{"compound": "Ba3FeTa2O9", "space_group": "C2/m", "method": "PBE+U", "volume of the unit cell [Å³]": 426.3, "number of formula units Z": 2, "volume per atom [Å³]": 14.21}
{"compound": "rhombohedral BaAu4Sb2", "space_group": "No. 166", "method": "DFT-PBEsol", "volume of the conventional unit cell (hexagonal axes) [Å³]": 496.2, "number of atoms in the cell": 21}
{"compound": "wurtzite InP", "space_group": "P63mc", "method": "DFT (LDA)", "cell volume V [Å³]": 98.61, "number of formula units Z": 2}
{"compound": "cubic Na4H3F", "space_group": "No. 221", "method": "rev-vdW-DF2", "cell volume V (Z = 1) [Å³]": 109.5}
{"compound": "rhombohedral Hg2STe", "space_group": "No. 166", "method": "DFT-PBE", "unit cell volume (hexagonal axes) [Å³]": 304.1, "number of formula units Z": 3}
{"compound": "triclinic RaSnWO6", "space_group": "No. 2", "method": "DFT-r2SCAN", "volume of the unit cell (Z = 8) [Å³]": 1166, "volume per atom [Å³]": 16.20}
{"compound": "monoclinic Ba3Al2SnO8", "space_group": "No. 8", "method": "rigid-ion Morse (force field)", "volume of the unit cell (Z = 2) [Å³]": 381.9}
{"compound": "rhombohedral Sc2AsTe", "space_group": "No. 160", "method": "DFT-PBEsol", "cell volume V (hexagonal axes) [Å³]": 265.6, "number of formula units Z": 3}
{"compound": "triclinic Sr3Cu5O10", "space_group": "No. 2", "method": "DFT-r2SCAN", "cell volume [Å³]": 248.2, "number of formula units Z": 1}
{"compound": "ScTi9N9", "space_group": "P-1", "method": "DFT-r2SCAN", "volume of the conventional unit cell [Å³]": 192.5, "number of formula units Z": 1, "volume per atom [Å³]": 10.13}
{"compound": "CdZnSeTe", "space_group": "R3m", "method": "DFT-PBEsol", "volume of the conventional unit cell (hexagonal axes, 12 atoms) [Å³]": 334.3}
{"compound": "rocksalt VN", "method": "GFN1-xTB (tight binding)", "cell volume [Å³]": 66.66, "number of atoms in the cell": 8}
{"compound": "Cu2InAlO4", "space_group": "P-3m1", "method": "SevenNet-0 (machine-learned potential)", "unit cell volume [Å³]": 97.25, "number of atoms in the cell": 8}
{"compound": "tetragonal HfSb2", "space_group": "No. 129", "method": "DFT-HSE06", "volume of the conventional unit cell (6 atoms) [Å³]": 144.0}
{"compound": "monoclinic Hf3C2O", "space_group": "No. 12", "method": "DFT-PBEsol", "cell volume [Å³]": 289.7, "number of atoms in the cell": 24, "volume per atom [Å³]": 12.07}
{"compound": "cubic MoSi", "space_group": "No. 198", "method": "DFT-r2SCAN", "unit cell volume (Z = 4) [Å³]": 114.8}
{"compound": "hexagonal Mg4IrCuIn2", "space_group": "No. 187", "method": "r2SCAN+rVV10", "unit cell volume [Å³]": 153.2, "number of atoms in the cell": 8}
{"compound": "orthorhombic Na2CrO3", "space_group": "No. 70", "method": "r2SCAN+U", "cell volume (Z = 16) [Å³]": 989.8}
{"compound": "Ti2MnFePt2Al2", "space_group": "P-4m2", "method": "DFT (LDA)", "volume of the conventional unit cell (8 atoms) [Å³]": 104.9, "volume per atom [Å³]": 13.11}
{"compound": "hexagonal Ni6CoSb", "space_group": "No. 187", "method": "SevenNet-l3i5 (machine-learned potential)", "cell volume V (8 atoms) [Å³]": 95.03}
{"compound": "monoclinic Sr2Nb2O7", "space_group": "No. 12", "method": "MACE-MPA-0 (machine-learned potential)", "unit cell volume [Å³]": 408.7, "number of atoms in the cell": 22}
{"compound": "rhombohedral NaAuF6", "space_group": "No. 148", "method": "DFT-r2SCAN", "unit cell volume (hexagonal axes) [Å³]": 342.0, "number of formula units Z": 3}
{"compound": "Cs2SnBr6", "space_group": "Fm-3m", "method": "DFT (LDA)", "unit cell volume [Å³]": 1166, "number of formula units Z": 4}
{"compound": "hexagonal SiC", "space_group": "No. 194", "method": "non-SCC DFTB (tight binding)", "cell volume V (Z = 2) [Å³]": 46.02, "volume per atom [Å³]": 11.51}
{"compound": "monoclinic LiScGe2O6", "space_group": "No. 14", "method": "DFT-r2SCAN", "volume of the unit cell [Å³]": 470.0, "number of atoms in the cell": 40}
{"compound": "trigonal HfNb2Mo3N6", "space_group": "No. 156", "method": "DFT-r2SCAN", "unit cell volume [Å³]": 126.7, "number of atoms in the cell": 12}
{"compound": "CaCr3Ti4O12", "space_group": "Im-3", "method": "PBE+U", "cell volume (40 atoms) [Å³]": 431.2}
{"compound": "cubic HfZnNiAl", "space_group": "No. 216", "method": "DFT-PBEsol", "cell volume [Å³]": 232.9, "number of formula units Z": 4, "volume per atom [Å³]": 14.56}
{"compound": "tetragonal SnPbSi6", "space_group": "No. 111", "method": "DFT-r2SCAN", "unit cell volume [Å³]": 190.5, "number of formula units Z": 1}
{"compound": "monoclinic PbTiO3", "space_group": "No. 12", "method": "DFT-r2SCAN", "volume of the unit cell [Å³]": 279.4, "number of atoms in the cell": 20}
{"compound": "tetragonal SrNiSn3", "space_group": "No. 107", "method": "DFT-r2SCAN", "unit cell volume [Å³]": 245.5, "number of atoms in the cell": 10}
{"compound": "tetragonal Bi2O2ClBr", "space_group": "No. 99", "method": "DFT-r2SCAN", "cell volume [Å³]": 123.4, "number of formula units Z": 1, "volume per atom [Å³]": 20.56}